Calculated properties

## Ca2Pd2Sb in C2/c
r2SCAN results
elastic stiffness constant C44: 29.8 GPa
elastic stiffness constant C55: 30.4 GPa
elastic stiffness constant C66: 32.9 GPa
elastic stiffness constant C15: -10.8 GPa
elastic stiffness constant C25: 3.2 GPa
elastic stiffness constant C35: -8.0 GPa

## calcium selenite (CaSeO3) in P21/c, #14
r²SCAN+rVV10 results
elastic stiffness constant C44: 22.1 GPa
elastic stiffness constant C55: 8.5 GPa
elastic stiffness constant C66: 10.1 GPa
elastic stiffness constant C15: -1.3 GPa
elastic stiffness constant C25: -2.5 GPa
elastic stiffness constant C35: -0.4 GPa

## BaSr2Au2 intermetallic in P21/m, #11
r2SCAN results
elastic stiffness constant C46: 1.1 GPa

## C11H11AgN2O3S in P-1, #2
r²SCAN+rVV10 results
elastic stiffness constant C24: 0.2 GPa
elastic stiffness constant C25: 2.0 GPa
elastic stiffness constant C26: 2.2 GPa
elastic stiffness constant C34: 0.9 GPa
elastic stiffness constant C35: 1.6 GPa
elastic stiffness constant C36: 1.1 GPa

## Ca(N3)2·2H2O in P21/c, #14
r²SCAN+rVV10 results
elastic stiffness constant C46: 0.0 GPa

## PuNi3-type YNi3
r2SCAN results
elastic stiffness constant C11: 226 GPa
elastic stiffness constant C12: 116 GPa
elastic stiffness constant C13: 92.5 GPa
elastic stiffness constant C33: 245 GPa
elastic stiffness constant C44: 58.4 GPa
elastic stiffness constant C14: 9.7 GPa

## La6PTe3S2 in C2/m, #12
r²SCAN+rVV10 results
elastic stiffness constant C46: 24.7 GPa

## SrCuAu4Zn2 intermetallic in R-3m, #166
r2SCAN results
elastic stiffness constant C11: 139 GPa
elastic stiffness constant C12: 82.4 GPa
elastic stiffness constant C13: 56.8 GPa
elastic stiffness constant C33: 96.3 GPa
elastic stiffness constant C44: 25.5 GPa
elastic stiffness constant C14: -16.3 GPa

## ABW-type LiZnPO4·H2O
r2SCAN results
elastic stiffness constant C11: 83.4 GPa
elastic stiffness constant C12: 44.1 GPa
elastic stiffness constant C13: 12.6 GPa
elastic stiffness constant C22: 64.3 GPa
elastic stiffness constant C23: 20.5 GPa
elastic stiffness constant C33: 64.2 GPa

## K4Nb2Si8O23 in P-1, #2
r2SCAN results
elastic stiffness constant C11: 118 GPa
elastic stiffness constant C12: 8.4 GPa
elastic stiffness constant C13: 30.1 GPa
elastic stiffness constant C22: 104 GPa
elastic stiffness constant C23: 29.6 GPa
elastic stiffness constant C33: 125 GPa

## CdZnS2 in Pna21
r2SCAN results
elastic stiffness constant C11: 101 GPa
elastic stiffness constant C12: 55.9 GPa
elastic stiffness constant C13: 44.8 GPa
elastic stiffness constant C22: 103 GPa
elastic stiffness constant C23: 47.3 GPa
elastic stiffness constant C33: 119 GPa

## Rb3Y3PaSe8 in R-3m
r²SCAN+rVV10 results
elastic stiffness constant C11: 74.5 GPa
elastic stiffness constant C12: 20.0 GPa
elastic stiffness constant C13: 18.2 GPa
elastic stiffness constant C33: 53.3 GPa
elastic stiffness constant C44: 18.9 GPa
elastic stiffness constant C14: -7.0 GPa